* glassy Bi2O3-HfO2-PbO-TiO2 (32.7 mol% HfO2, 19 mol% PbO and 12.2 mol% TiO2, balance Bi2O3): r²SCAN+rVV10 (remark: a learned potential made the glass) density 8.216 g/cm³, Young's modulus 55.935 GPa, average coordination number of the cations 5.278, bond length (mean) 2.220 Å, formation energy -2.159 eV per atom
* C6H8Br4Hg2N2 [P-1]: r²SCAN+D3(BJ) density 4.104 g/cm³, nearest-neighbor distance averaged over all atoms 1.516 Å, unit-cell edge length a 4.031 Å, b 8.294 Å, lattice parameter c 10.35 Å, mean first-shell distance ⟨R⟩ for the Br site 2.595 Å